Q: What does r²SCAN give for LiLuW2O8 (P2/c)?
A: The electron band mass is 4.90 m_0.